When monoclinic RbFeVSe3 (P21/m) is calculated with r²SCAN, the mean atomic volume is 24.8 Å3/atom.
We ran LAK on orthorhombic TaAl2 (Cmmm) and found that its DOS near EF (about ±0.2 eV) is 0.416 states/eV per atom.
We ran HSE06 + spin-orbit coupling on the GaAs–GaAsP (56.25% P) heterointerface (substrate: GaAs(001)) and found that its Ec(GaAs0.4375P0.5625) - Ec(GaAs) is 0.254 eV, its Ev(GaAs) - Ev(GaAs0.4375P0.5625) is 0.152 eV, its calculated band gap of GaAs is 1.30 eV and its calculated band gap of GaAs0.4375P0.5625 is 1.71 eV.
When monoclinic CoMn2Se4 (C2/m) is calculated with r²SCAN, the mean atomic volume is 18.9 Å3/atom.
We ran r2SCAN+rVV10 with HSE06 band edges on I4/mmm Pt2Si(101) on Pnma YF3(101) (remark: this method failed a lab check: a barrier's change between two metals on one substrate) and found that its φBn is 3.95 eV and its φBp is 6.36 eV.
When tetragonal Sc2Ni2In (P4/mbm) is calculated with r²SCAN, the Sc 3d electron count per atom (filled states) is 1.9, the DOS-weighted average of E − EF over occupied Sc 3d states is -2.00 eV, the Ni 3d electron count per atom (filled states) is 8.9, the DOS-weighted average of E − EF over occupied Ni 3d states is -1.85 eV, the In 5s electron count per atom (filled states) is 1.2 and the DOS-weighted average of E − EF over occupied In 5s states is -6.11 eV.
When monoclinic Ba3NBr3 (C2/m) is calculated with r2SCAN+rVV10, the mh* (19° from a*) is 4.0 m_e, the hole eff. mass (19° from c) is 6.2 m_e and the b-axis hole mass mh,b is 29 m_e.
We ran r²SCAN on rhombohedral CdTl4P4S (R3m) (at 0.5 GPa) and found that its a-axis length is 4.245 Å, its lattice parameter c is 51.95 Å, its mass density is 6.671 g/cm3, its average nearest-neighbor distance is 2.581 Å, its minimum distance from S to its nearest neighbors is 2.607 Å and its distance from sulfur to the furthest atom in its first coordination sphere is 2.608 Å.
We ran N12 on tetragonal CoCu3Sn4 (P4/mmm) (remark: doubtful: it includes the strain energy of another functional's geometry) and found that its ΔHf is 0.02 eV atom⁻¹.
We ran r2SCAN shifted to the HSE06 gap on tetragonal Ac2NHTe (I-4m2) and found that its n∞ is 2.63, its clamped-ion dielectric permittivity ε(∞) is 6.92, its index of refraction at 589 nm is 2.84, its Δn(λ → ∞) is 0.033, its birefringence (λ = 589 nm) is 0.026 and its direct absorption edge (α = 1 μm⁻¹) is 1.98 eV.
When CaTlSbBr2Cl4 (C2) is calculated with r²SCAN, the a-axis length is 7.209 Å, the b-axis lattice constant is 12.27 Å, the lattice parameter c is 6.950 Å, the mass density is 3.611 g/cm3, the average nearest-neighbor distance is 2.769 Å and the conventional unit-cell parameter β is 92.05 deg.
When orthorhombic Sr4FeIrO8 (Cmmm) is calculated with r2SCAN+U, the Vzz(Fe) is -5.02 ×10²¹ V/m² and the η of the EFG at Fe is 0.00.
When FeNi4Sn4 (P63/mmc) is calculated with r²SCAN, the ΔHf is -0.12 eV atom⁻¹.
We ran r²SCAN on tetragonal CsBrO4 (I41/amd) and found that its valence-band hole effective mass within the ab plane is 6.9 m_e and its m*h,∥c is 5.9 m_e.
When orthorhombic Ca2MnGa3 (Cmcm) is calculated with r²SCAN, the average Bader volume per Ca atom is 14.3 Å3, the average Bader volume per Mn atom is 18.2 Å3 and the average Bader volume per Ga atom is 24.7 Å3.
When monoclinic BiGaTe (Pm) is calculated with HSE06, the calculated bandgap is 1.29 eV.
We ran r2SCAN+rVV10 on rhombohedral KYS2 (R-3m) (at 600 K) and found that its median mean free path Λ of thermal energy carriers is 10 nm, its median velocity of the phonons responsible for heat conduction is 2.6 km s⁻¹ and its κ-weighted median phonon relaxation time is 3.7 ps.
When Be(0001) on La2O3(0001) (A-type sesquioxide structure) is calculated with r2SCAN+rVV10 (remark: this method failed a lab check: a work of adhesion's change between two substrates), the ideal work of separation (W_sep) is 1.28 J/m², the adhesion energy Wad (capped at twice the metal's surface energy) is 1.28 J/m² and the equilibrium wetting angle θeq is 111 deg.
When Ho2Au2In (P4/mbm) is calculated with r²SCAN, the bulk modulus B0 is 93 GPa.
We ran r²SCAN on monoclinic Ba2Mg3H10 (C2/m) (at 300 K) and found that its median mean free path Λ of thermal energy carriers is 65 nm, its median velocity of the phonons responsible for heat conduction is 2.8 km s⁻¹ and its κ-weighted median phonon relaxation time is 24 ps.
We ran r²SCAN on YAg2 (I4/mmm) and found that its volume-normalized absorption cross section of a small nanosphere in water (400–700 nm) is 20 μm²/μm³ and its volume-normalized absorption cross section of a small nanosphere in water (700–1350 nm) is 7.2 μm²/μm³.
We ran r²SCAN on hexagonal HfAlB4 (P6/mmm) (1 + 1 superlattice) and found that its ρ(300 K) is 11.0 μΩ·cm.
We ran r²SCAN on SrGe2O5 (C2/c) and found that its Fröhlich coupling constant α for electrons is 1.74, its polaron binding energy for electrons is 116 meV, its polaron mass for electrons is 0.49 m_e, its hole Fröhlich coupling constant is 5.29, its hole-polaron binding energy Eb is 376 meV and its mean energy of the longitudinal polar phonons is 65 meV.
We ran r²SCAN on rhombohedral YAc(CN2)3 (R3) and found that its E_hull is 58 meV atom⁻¹, its cohesive energy (E_coh) is 6.26 eV atom⁻¹, its mass density is 3.67 g/cm3 and its formation enthalpy with spin-orbit coupling is -0.873 eV atom⁻¹.